Computed values

* Hf3TaAl2 (space group P-3m1): PET-OMAD-S (machine-learned potential) volume of the unit cell 112.2 Å³, number of formula units Z 1
* Au2CuZrTe4 (space group I-42m): r2SCAN+SOC volume of the conventional unit cell (16 atoms) 484.4 Å³
* delta′-Al$_3$Li: DFT-PBEsol volume of the unit cell 63.90 Å³, number of atoms in the cell 4
* orthorhombic LaPSeS$_3$ (space group #58): r2SCAN+rVV10 cell volume 594.2 Å³, number of formula units Z 4
* orthorhombic BiAgNa$_2$ (space group #63): DFT (r2SCAN) conventional cell volume 438.4 Å³, number of atoms in the cell 16
* hexagonal ordered Ge$_{0.5}$Si$_{0.5}$C (space group #187): r2SCAN+rVV10 unit cell volume (4 atoms) 60.51 Å³
* YbSiF6 (space group R-3): DFT (r2SCAN) conventional cell volume (hexagonal axes, Z = 3) 324.2 Å³
* RaSr2Y6O12 (space group P-6): DFT (r2SCAN) unit-cell volume (Z = 1) 318.6 Å³
* Ac4N2O3 (space group C2/m): DFT (r2SCAN) unit-cell volume 391.4 Å³, number of formula units Z 2
* monoclinic ordered IrSn$_{0.75}$Si$_{0.25}$ (space group #6): DFT (r2SCAN) unit cell volume 144.8 Å³, number of atoms in the cell 8
* BPSe4 (space group I-4): PET-OMAD-S (machine-learned potential) conventional cell volume (Z = 2) 265.9 Å³
* orthorhombic CuIrLaCa (space group #38): vdW-DF3-opt1 cell volume (8 atoms) 181.9 Å³